DFT results

## TiN(001) on top of Y2SiO5(001) (X2 oxyorthosilicate structure)
r²SCAN+rVV10 results
remark: this method failed a lab check: a work of adhesion's change between two substrates
work of separation W_sep: 1.03 J/m²
metal–substrate work of adhesion W_a (not exceeding 2σ_metal): 1.03 J/m²
equilibrium wetting angle θ_eq: 115 degrees

## Ni9Sb2Zn (P4/mmm)
r²SCAN results
D(E) averaged from about 0.4 eV below to about 0.4 eV above E_F: 0.583 states/eV per atom
degree of spin polarisation around E_F: -18.93 %
largest local spin magnetic moment μ_spin: 0.526 Bohr magnetons

## ordered Mg0.5Cd0.5Te (I-42d), cadmium-site vacancy
r²SCAN+rVV10 with HSE06 band edges results
FWHM at 300 K of the luminescence from electron capture by a centre of charge -1: 0.37 eV

## Be2GeO7Pm2 (P-42_1m)
r²SCAN results
formation energy per atom: -3.09 eV/atom